DFT-r2SCAN predicts that B2 CaPd has a mean atomic volume of 21.5 Å³/atom.
r2SCAN+rVV10 gives defect chalcopyrite HgIn2Te4 a low-frequency dielectric constant of 13.9. In experiments on HgIn2Te4 (defect stannite, I-42m), the static permittivity is 11.06 (single crystal, in the basal plane, 300 K, infrared reflectivity).
PET-MAD-S 1.6+D3(BJ) (machine-learned potential) predicts that tetragonal B2NP (P-4m2) ((001) in-plane biaxial strain of -1.5%) has a strain-induced change in total energy of 5.674 meV per atom and a mean in-plane normal stress in the tension-positive convention of -7.109 GPa.
DFT-r2SCAN gives rhombohedral RbLiCd3S4 (R3m) a mean atomic volume of 24.9 Å³/atom.
r2SCAN+D4 gives trigonal AsF3 (arsenic trifluoride) (P31c) a ρ of 3.10 g/cm³ and a formation energy with respect to competing phases of 20 meV per atom.
r2SCAN+U+rVV10 gives trigonal CdMn2Br6 (P-31m) a ρ of 4.70 g/cm³ and a formation energy with respect to competing phases of 3 meV per atom.
r2SCAN, for the best-conducting or the mean polarisation gives hexagonal SrAlSi (P-6m2) a photon energy at which the interband ε2 reaches 1 for the best-conducting or the mean polarization of 0.86 eV and a lowest plasmon energy ħω_p (highest-conductivity or averaged polarization) of 12.75 eV.
drift-diffusion with the PBEsol/HSE06 barrier gives the WC electrode on a bilayer dielectric of 2.2-nm-thick HfO2 and 0.75-nm-thick SiO2 with 1 carbon and 2 nitrogen atoms in the oxygen plane a gate threshold voltage of 0.182 V and a channel charge per unit area of 7.13 10¹²/cm².
DFT-HSE06 predicts that Na9Sm6NbO16 (P2/m) has a ρ of 5.33 g/cm³ and a formation energy with respect to competing phases of 30 meV per atom.
DFT (LDA) predicts that tetragonal YScAl2N4 (P4mm) (remark: doubtful: it includes the strain energy of another functional's geometry) has an E_f of -1.74 eV atom⁻¹.
DFT-r2SCAN gives orthorhombic TlPbSe2 (Cmmm) a magnetic moment per atom of 0.00 μB per atom.
DFT (LDA) predicts that a thin film exposing the (11-20) face of Bi (bismuth) (approximately 12 Å thick, with Sb on the outermost Bi sites) has a work function of 4.75 eV.